First-principles data

compound, symmetry, functional, volume at 300 K with vibrations by r2SCAN [Å³ per atom]
CuIn2PS2, I-4m2, "r2SCAN+rVV10, at 300 K with vibrations", 22.62